| Formula | Symmetry | System | Method | Strong-absorption edge at α = 10 × 10⁴ cm⁻¹ [eV] | Reflectance (589 nm) [%] | n(589 nm) | Extinction coefficient at 589 nm | n(193 nm) | Extinction coefficient at 193 nm |
|---|---|---|---|---|---|---|---|---|---|
| LuSc3O6 | R-3 | - | DFT (PBEsol) | 4.412 | 14.56 | 2.234 | 0.000 | 2.311 | 0.944 |
| monoclinic BaCaAl4O8 | Pm, monoclinic | -0.75% isotropic strain within the (100) plane | r2SCAN meta-GGA | 5.825 | 8.409 | 1.817 | 0.000 | 2.131 | 0.267 |
| tetragonal PICl6 | P-42_1m, tetragonal | at 8 GPa | HSE06+D3 | 4.295 | 12.96 | 2.125 | 0.000 | 1.748 | 0.839 |
| rhombohedral Mg2Cd2S3Se | R3m, rhombohedral | - | r2SCAN meta-GGA | 3.678 | 17.10 | 2.410 | 0.006 | 2.420 | 1.508 |